Simulation summary

Task: estimate the r²SCAN, without spin-orbit coupling, over all directions result for Cd4ZnS5 (R3m).
Answer: CBM effective mass 0.17 m0

Task: estimate the r²SCAN result for Li3Ti3Ir3Sn2Si (Imm2) (remark: doubtful).
Answer: CBM effective mass 0.92 m0

Task: estimate the r²SCAN result for Pb2MgSe3 (P-3m1) (+1.2% (0001) biaxial strain) (remark: doubtful).
Answer: CBM effective mass 0.26 m0

Q: What does r²SCAN give for PdBaIO6 (C2)?
A: The CBM effective mass is 3.40 m0.

Q: What does PBEsol give for WHfAg2O6 (R-3)?
A: The CBM effective mass is 0.49 m0.

Q: What does r²SCAN+rVV10 give for NH4PbI3 (Pnma)?
A: The CBM effective mass is 0.51 m0.

Task: estimate the r²SCAN result for BeLi2GeSe4 (I-4).
Answer: CBM effective mass 0.71 m0

Q: What does r²SCAN give for Y2BaSi2S8 (Cc)?
A: The CBM effective mass is 4.10 m0.

Task: estimate the r²SCAN result for Bi3BS6 (Cmc21).
Answer: CBM effective mass 0.37 m0

Q: What does r²SCAN+rVV10 give for TlGdZnSe3 (Cmcm)?
A: The CBM effective mass is 1.90 m0.

Task: estimate the PBEsol result for AcSBr (P4/nmm).
Answer: CBM effective mass 0.58 m0

Task: estimate the r²SCAN+U result for MoK2F6 (P-3m1).
Answer: CBM effective mass 10.00 m0

Task: estimate the r²SCAN result for MoSb2O6 (P-1).
Answer: CBM effective mass 1.40 m0

Task: estimate the r²SCAN+rVV10 result for C9H6FNO2 (P21/c).
Answer: CBM effective mass 12.00 m0

Task: estimate the TM result for InAuHf (F-43m) (remark: doubtful: the gap is so narrow that the bands may be inverted).
Answer: CBM effective mass 0.27 m0

Q: What does r²SCAN+rVV10 give for C24H26N6O4 (P-1)?
A: The CBM effective mass is 7.80 m0.

Q: What does r²SCAN give for Sc2O2Se (P-3m1)?
A: The CBM effective mass is 0.80 m0.

Q: What does r²SCAN give for Al3In2AsSb4 (R3m) (remark: doubtful: the gap is so narrow that the bands may be inverted)?
A: The CBM effective mass is 0.08 m0.

Task: estimate the r²SCAN+U result for Cr4CdCuO8 (I-4m2).
Answer: CBM effective mass 22.00 m0

Task: estimate the PBEsol result for In2Sc3N5 (I4/mmm).
Answer: CBM effective mass 0.28 m0

Q: What does r²SCAN+rVV10 give for MgGeF4 (C2)?
A: The CBM effective mass is 1.90 m0.

Task: estimate the r²SCAN result for TiPbTeO6 (P-31c).
Answer: CBM effective mass 0.74 m0

Q: What does HSE06 give for copper(I) perrhenate (CuReO4) (I41cd)?
A: The CBM effective mass is 3.99 m0.

Task: estimate the r²SCAN+rVV10 result for C15H23NO (C2).
Answer: CBM effective mass 4.90 m0

Q: What does r²SCAN+U give for MnCoLiO4 (Imma)?
A: The CBM effective mass is 1.70 m0.

Task: estimate the r²SCAN+rVV10 result for C12H14O4Zn (Cc).
Answer: CBM effective mass 4.80 m0

Q: What does r²SCAN give for neodymium oxyhydride (NdHO) (P4/nmm)?
A: The CBM effective mass is 0.53 m0.

Task: estimate the PBEsol result for CaMg2S3 (C2/m) (remark: doubtful).
Answer: CBM effective mass 0.44 m0

Q: What does r²SCAN+D3(BJ)-ATM give for C2N2S (Pbca) (+3% biaxial strain in the (100) plane)?
A: The CBM effective mass is 1.75 m0.

Q: What does TASK give for Au3RbSi (R3m) (remark: doubtful: the gap is so narrow that the bands may be inverted)?
A: The CBM effective mass is 0.11 m0.

Q: What does MS1 give for Ruddlesden–Popper Hf2Ba3S7 (I4/mmm)?
A: The CBM effective mass is 0.27 m0.

Task: estimate the HSE06 result for RbK2TlBr4 (P2/m).
Answer: CBM effective mass 0.59 m0